r2SCAN+rVV10 predicts that C₁₄H₈Cd₃N₁₀S₆ in P1̄, No. 2 has a bulk over shear modulus of 2.46, a longitudinal sound speed of 3.22 km/s, a transverse sound speed of 1.65 km/s, a mean sound speed of 1.85 km/s, a Debye temperature of 225 K and a minimum lattice thermal conductivity of 0.60 W/(m K).